DFT results

When the β-Al$_{1.5}$Ga$_{0.5}$O$_3$/β-Al$_{0.25}$In$_{0.25}$Ga$_{1.5}$O$_3$ heterojunction on a (010) β-Al$_{0.5}$Ga$_{1.5}$O$_3$ substrate is calculated with a dielectric-dependent hybrid+SOC (remark: this method failed a lab check: barrier for holes), the hole barrier from the first layer into the second is -0.161 eV.

When CsKZrF6 (space group P312) (-4.5% biaxial strain in the (10-10) plane, other dimensions held) is calculated with HSE06 hybrid DFT, the calculated band gap is 9.1 eV.